When ruthenium oxide (space group P4₂/mnm) is calculated with DFT (r2SCAN), the E_form is -1.18 eV atom⁻¹. Experiment gives it a formation enthalpy of -305 kJ/mol (tetragonal, 298 K). When LiZnI₅ (space group C2) is calculated with DFT (r2SCAN), the E_form is -0.64 eV atom⁻¹. When CsCu2I3 (space group Cmcm) is calculated with DFT-PBE, the E_form is -0.63 eV atom⁻¹. We ran r²SCAN+rVV10 on BaNiSi₂O₆ (space group I4/mmm) and found that its E_form is -2.77 eV atom⁻¹. We ran DFT (r2SCAN) on SmCd₃ (space group P6₃/mmc) and found that its E_form is -0.35 eV atom⁻¹. When K₂Na(BF₄)F₂ (space group I-42m) is calculated with DFT (r2SCAN), the E_form is -3.07 eV atom⁻¹. We ran SevenNet-l3i5 (machine-learned potential) on ZrTi₃O₈ (space group P-4m2) and found that its E_form is -3.10 eV atom⁻¹. We ran DFT (r2SCAN) on CsK₂MnH₆ (space group I4/mmm) and found that its E_form is -0.19 eV atom⁻¹.